crystal & space group & theory & result \\
\hline
TiNiSi-type AlPdDy & - & r²SCAN & energy above the ground-state hull 0.0 meV per atom; density of states at the Fermi level 0.42 per eV per atom; bare electronic specific heat coefficient γ 2.94 mJ/(mol K²); volumetric mass density 8.35 g/cc \\
Zn₂NiMg & I4/mmm, #139 & r²SCAN & energy above the ground-state hull 89 meV per atom; atomisation energy per atom 2.49 eV atom⁻¹; density of states at the Fermi level 0.25 per eV per atom; bare electronic specific heat coefficient γ 2.32 mJ/(mol K²); volumetric mass density 6.53 g/cc \\
PtNi₆Fe₂ & C2/m, #12 & r²SCAN & energy above the ground-state hull 49 meV per atom; atomisation energy per atom 4.89 eV atom⁻¹; density of states at the Fermi level 0.84 per eV per atom; bare electronic specific heat coefficient γ 17.91 mJ/(mol K²); volumetric mass density 10.63 g/cc; formation energy with SOC -0.116 eV atom⁻¹ \\
Mg2Co5GaSi2 & P4/mbm & r²SCAN & energy above the ground-state hull 102 meV per atom; atomisation energy per atom 4.10 eV atom⁻¹; density of states at the Fermi level 0.32 per eV per atom; bare electronic specific heat coefficient γ 7.4 mJ/(mol K²); volumetric mass density 6.18 g/cc \\
SrGa3(BO3)4 & R32 & r²SCAN & energy above the ground-state hull 84 meV per atom; atomisation energy per atom 5.85 eV atom⁻¹; density of states at the Fermi level 0.16 per eV per atom; bare electronic specific heat coefficient γ 7.6 mJ/(mol K²); volumetric mass density 4.43 g/cc \\
Sc3As2 & P4/m & r²SCAN & energy above the ground-state hull 45 meV per atom; atomisation energy per atom 4.84 eV atom⁻¹; density of states at the Fermi level 0.66 per eV per atom; bare electronic specific heat coefficient γ 7.80 mJ/(mol K²); volumetric mass density 4.57 g/cc \\
Al₄NiDy & Cmcm, #63 & r²SCAN & energy above the ground-state hull 0.0 meV per atom; density of states at the Fermi level 0.32 per eV per atom; bare electronic specific heat coefficient γ 4.56 mJ/(mol K²); volumetric mass density 5.37 g/cc \\
Zr2Mn3Sn & P63/mmc & r²SCAN & energy above the ground-state hull 18 meV per atom; atomisation energy per atom 4.35 eV atom⁻¹; density of states at the Fermi level 0.52 per eV per atom; bare electronic specific heat coefficient γ 7.38 mJ/(mol K²); volumetric mass density 7.01 g/cc; formation energy with SOC -0.292 eV atom⁻¹ \\
Hf₂Sc₂N₃ & C2/m, #12 & r²SCAN & energy above the ground-state hull 90 meV per atom; atomisation energy per atom 6.80 eV atom⁻¹; density of states at the Fermi level 0.33 per eV per atom; bare electronic specific heat coefficient γ 5.53 mJ/(mol K²); volumetric mass density 8.78 g/cc; formation energy with SOC -1.775 eV atom⁻¹ \\
Mg3Rh3Ga2B & P-62m & r²SCAN & energy above the ground-state hull 66 meV per atom; atomisation energy per atom 4.22 eV atom⁻¹; density of states at the Fermi level 0.30 per eV per atom; bare electronic specific heat coefficient γ 6.39 mJ/(mol K²); volumetric mass density 6.97 g/cc \\
Bi2Cu2ScO4Te2 & I4/mmm & r2SCAN+rVV10 & energy above the ground-state hull 25 meV per atom; atomisation energy per atom 4.52 eV atom⁻¹; density of states at the Fermi level 0.16 per eV per atom; bare electronic specific heat coefficient γ 4.1 mJ/(mol K²); volumetric mass density 7.93 g/cc; formation energy with SOC -1.356 eV atom⁻¹ \\
ordered Hf₀.₅Zr₀.₅CuSn₂ & P4mm, #99 & r²SCAN & energy above the ground-state hull 10 meV per atom; atomisation energy per atom 4.38 eV atom⁻¹; density of states at the Fermi level 0.48 per eV per atom; bare electronic specific heat coefficient γ 4.52 mJ/(mol K²); volumetric mass density 9.09 g/cc; formation energy with SOC -0.264 eV atom⁻¹ \\
AgMgY₂ & P4/mmm, #123 & r²SCAN & energy above the ground-state hull 35 meV per atom; atomisation energy per atom 3.39 eV atom⁻¹; density of states at the Fermi level 0.56 per eV per atom; bare electronic specific heat coefficient γ 5.24 mJ/(mol K²); volumetric mass density 5.06 g/cc \\
CrCuTeO₆ & P4₂nm, #102 & r2SCAN+U & energy above the ground-state hull 48 meV per atom; density of states at the Fermi level 0.22 per eV per atom; bare electronic specific heat coefficient γ 4.59 mJ/(mol K²); volumetric mass density 6.07 g/cc; formation energy with SOC -1.339 eV atom⁻¹ \\
KRu4O8 & I4/m & r²SCAN & energy above the ground-state hull 0.0 meV per atom; atomisation energy per atom 5.01 eV atom⁻¹; density of states at the Fermi level 0.30 per eV per atom; bare electronic specific heat coefficient γ 9.4 mJ/(mol K²); volumetric mass density 6.17 g/cc \\
Co₁₂Li₂P₇ & P-6, #174 & r²SCAN & energy above the ground-state hull 0.0 meV per atom; atomisation energy per atom 4.52 eV atom⁻¹; density of states at the Fermi level 0.35 per eV per atom; bare electronic specific heat coefficient γ 17.4 mJ/(mol K²); volumetric mass density 6.72 g/cc \\